First-principles data

r2SCANh gives Ca<sub>23</sub>InPaW<sub>7</sub>O<sub>48</sub> (P1, #1) a cell volume (80 atoms) of 1037 Å³ and a volume per atom of 12.96 Å³. r2SCAN predicts that ZnGa<sub>3</sub> (Pm-3m, #221) has a cell volume of 67.52 Å³, a number of atoms in the cell of 4 and a volume per atom of 16.88 Å³. MACE-MPA-0 (machine-learned potential) predicts that SnSO (Imma, #74) has a cell volume of 457.7 Å³, a number of atoms in the cell of 24 and a volume per atom of 19.07 Å³. PET-OMat-S (machine-learned potential) predicts that D022 TaNi<sub>3</sub> (I4/mmm, #139) has a cell volume (8 atoms) of 98.50 Å³. PET-OMat-S (machine-learned potential) predicts that LiAg<sub>2</sub>Br<sub>3</sub> (Cmmm, #65) has a cell volume (Z = 4) of 577.5 Å³ and a volume per atom of 24.06 Å³. r2SCAN gives Al<sub>2</sub>B<sub>3</sub>As<sub>3</sub>Sb<sub>2</sub> (Imm2, #44) a cell volume of 383.5 Å³ and a number of atoms in the cell of 20. r2SCAN+U predicts that Cs<sub>33</sub>Ti<sub>9</sub>O<sub>34</sub> (R3, #146) has a cell volume (hexagonal axes, Z = 3) of 6291 Å³. PBEsol gives ZrPt<sub>2</sub>NiGe<sub>4</sub> (Pm, #6) a cell volume of 131.7 Å³, a number of formula units Z of 1 and a volume per atom of 16.47 Å³. r2SCAN predicts that Sr<sub>2</sub>ZnGa<sub>4</sub>Ge<sub>3</sub> (P-4m2, #115) has a cell volume (Z = 1) of 214.0 Å³. MACE-MPA-0 (machine-learned potential) predicts that Si2GeSn (P3m1) has a cell volume (4 atoms) of 99.00 Å³. HSE06 gives Nb<sub>2</sub>W<sub>3</sub>Mo<sub>4</sub> (P-3m1, #164) a cell volume (Z = 1) of 143.8 Å³. r2SCAN+D4 predicts that NaMg<sub>2</sub>AlS<sub>4</sub> (I-42m, #121) has a cell volume (16 atoms) of 357.0 Å³.